First-principles data

Compound & Symmetry & Theory & DFT-RPBE CO adsorption energy [eV] \\
\hline
MgRh$_2$Sn$_2$(0001) slab & P$\bar{3}$m1 & RPBE & -1.11 \\